Computed values

- wurtzite BeO (P63mc), F on O's site next to interstitial H: HSE06 hybrid DFT metastable (2-/-) level relative to the valence band maximum 8.01 eV, metastable (2-/-) level's depth below the conduction band minimum 1.57 eV, metastable (3-/2-) level relative to the valence band maximum 9.52 eV, metastable (3-/2-) level's depth below the conduction band minimum 0.05 eV